Q: What does DFT-PBEsol give for dipotassium pentafluoroaluminate (P4/mmm)?
A: The formation energy is -3.26 eV/atom.

Task: estimate the DFT-r2SCAN result for a random alloy of Ni0.233Fe0.767Al (Pm-3m) (remark: The cell didn't keep the structure that is given, since it was strained by 5%, so its values are those of a distorted form).
Answer: formation energy -0.31 eV/atom

Q: What does MACE-MPA-0 (machine-learned potential) give for Ag5Pd5Sn2 (Pmm2) (Pmm2 order with 58% unlike pairs)?
A: The formation energy is -0.22 eV/atom.

Q: What does DFT-r2SCAN give for ScZrMnNi3 (R3m)?
A: The formation energy is -0.40 eV/atom.